Compound  Space group  Theory  Result
monoclinic Au2Cu8Ge  C2/m, monoclinic  r²SCAN  unscreened Drude ħω_p 5.83 eV; lowest principal unscreened plasma frequency 5.11 eV; localized surface plasmon resonance quality factor −ε_1/ε_2 at 633 nm 0.87; absorptance averaged over the solar spectrum in the opaque limit 26 %; visible light transmittance of a 10 nm film 29 %; hyperbolic window width 0.00 eV
tetragonal ZnPt2Mn  P4/mmm, tetragonal  r²SCAN  unscreened Drude ħω_p 5.20 eV; lowest principal unscreened plasma frequency 4.67 eV; localized surface plasmon resonance quality factor −ε_1/ε_2 at 633 nm 0.22; absorptance averaged over the solar spectrum in the opaque limit 38 %; visible light transmittance of a 10 nm film 25 %; hyperbolic window width 0.00 eV
rhombohedral La3SrBa4Te8  R-3m, rhombohedral  r²SCAN+rVV10  unscreened Drude ħω_p 3.15 eV; lowest plasmon frequency 1.23 eV; transparency window width above the plasmon energy 0.00 eV; absorptance averaged over the solar spectrum in the opaque limit 72 %; visible light transmittance of a 10 nm film 90 %; hyperbolic window width 0.00 eV
ScNiPd  C2/m  r²SCAN  unscreened Drude ħω_p 4.08 eV; lowest principal unscreened plasma frequency 3.35 eV; lowest plasmon frequency 11.23 eV; localized surface plasmon resonance quality factor −ε_1/ε_2 at 633 nm 0.04; absorptance averaged over the solar spectrum in the opaque limit 43 %; visible light transmittance of a 10 nm film 22 %
cubic Ru6Zr2B  Fm-3m, cubic  r²SCAN  unscreened Drude ħω_p 5.02 eV; lowest plasmon frequency 12.03 eV; absorptance averaged over the solar spectrum in the opaque limit 38 %; visible light transmittance of a 10 nm film 19 %; mean imaginary dielectric constant ε₂ due to interband transitions at wavelengths of 800 to 2500 nm 54
LaY2Ir7Cu2  R-3m  r²SCAN  unscreened Drude ħω_p 2.53 eV; lowest principal unscreened plasma frequency 1.89 eV; lowest plasmon frequency 13.80 eV; localized surface plasmon resonance quality factor −ε_1/ε_2 at 633 nm 0.46; absorptance averaged over the solar spectrum in the opaque limit 35 %; visible light transmittance of a 10 nm film 19 %
tetragonal Mn2YBaO5  P4/mmm, tetragonal  r²SCAN+U  unscreened Drude ħω_p 2.67 eV; lowest principal unscreened plasma frequency 0.03 eV; lowest plasmon frequency 1.49 eV; onset of interband transitions 3.24 eV; transparency window width above the plasmon energy 1.75 eV; absorptance averaged over the solar spectrum in the opaque limit 73 %
orthorhombic InAu3Mg2Sr3  Amm2, orthorhombic  r²SCAN  unscreened Drude ħω_p 3.78 eV; lowest principal unscreened plasma frequency 3.05 eV; lowest plasmon frequency 9.45 eV; localized surface plasmon resonance quality factor −ε_1/ε_2 at 633 nm 0.59; absorptance averaged over the solar spectrum in the opaque limit 34 %; visible light transmittance of a 10 nm film 37 %
orthorhombic SnAu2Sr  Pnma, orthorhombic  r²SCAN  unscreened Drude ħω_p 3.17 eV; lowest principal unscreened plasma frequency 2.69 eV; lowest plasmon frequency 11.23 eV; localized surface plasmon resonance quality factor −ε_1/ε_2 at 633 nm 0.27; absorptance averaged over the solar spectrum in the opaque limit 41 %; visible light transmittance of a 10 nm film 25 %
trigonal Al2Ni2Si  P-3m1, trigonal  r²SCAN  unscreened Drude ħω_p 5.46 eV; lowest principal unscreened plasma frequency 3.77 eV; lowest plasmon frequency 18.78 eV; absorptance averaged over the solar spectrum in the opaque limit 47 %; visible light transmittance of a 10 nm film 28 %; hyperbolic window width 0.00 eV
tetragonal Cu2SrSiP  I4mm, tetragonal  r²SCAN  unscreened Drude ħω_p 4.52 eV; lowest principal unscreened plasma frequency 4.10 eV; lowest plasmon frequency 15.19 eV; absorptance averaged over the solar spectrum in the opaque limit 54 %; visible light transmittance of a 10 nm film 34 %; hyperbolic window width 0.22 eV
Sr3Mg2Zn4  C2/m  r²SCAN  unscreened Drude ħω_p 3.48 eV; lowest principal unscreened plasma frequency 2.52 eV; lowest plasmon frequency 10.42 eV; localized surface plasmon resonance quality factor −ε_1/ε_2 at 633 nm 0.92; absorptance averaged over the solar spectrum in the opaque limit 28 %; visible light transmittance of a 10 nm film 37 %
cubic Sn7Mn8La21C12  Fm-3m, cubic  r²SCAN  unscreened Drude ħω_p 1.25 eV; lowest plasmon frequency 12.54 eV; absorptance averaged over the solar spectrum in the opaque limit 54 %; visible light transmittance of a 10 nm film 34 %; mean imaginary dielectric constant ε₂ due to interband transitions at wavelengths of 800 to 2500 nm 21
orthorhombic SnPd2Ba  Pmmn, orthorhombic  r²SCAN  unscreened Drude ħω_p 4.10 eV; lowest principal unscreened plasma frequency 0.84 eV; lowest plasmon frequency 9.43 eV; localized surface plasmon resonance quality factor −ε_1/ε_2 at 633 nm 0.27; absorptance averaged over the solar spectrum in the opaque limit 44 %; visible light transmittance of a 10 nm film 42 %
Ru2ZnSi  Cmcm  r²SCAN  unscreened Drude ħω_p 4.61 eV; lowest principal unscreened plasma frequency 2.63 eV; lowest plasmon frequency 20.62 eV; localized surface plasmon resonance quality factor −ε_1/ε_2 at 633 nm 0.05; absorptance averaged over the solar spectrum in the opaque limit 42 %; visible light transmittance of a 10 nm film 22 %
tetragonal In2Mg4Ba  P42/mnm, tetragonal  r²SCAN  unscreened Drude ħω_p 3.27 eV; lowest principal unscreened plasma frequency 3.21 eV; lowest plasmon frequency 10.33 eV; localized surface plasmon resonance quality factor −ε_1/ε_2 at 633 nm 0.56; absorptance averaged over the solar spectrum in the opaque limit 31 %; visible light transmittance of a 10 nm film 22 %